Simulation summary

We ran r2SCAN on Co4InMn2Sb (P4/mmm, tetragonal) and found that its density is 9.17 g/cm³, its cohesive energy is 3.88 eV/atom and its states at Fermi level is 0.434 per eV per atom.
When MgSe2Zn (P3m1, trigonal) ((0001)-plane biaxial strain: +2%) is calculated with PBEsol+D3, the hole mass (harmonic mean over directions) is 0.346 m_e, the energy relative to the unstrained cell is 5.275 meV/atom and the mean in-plane stress, positive in tension is 1.750 GPa.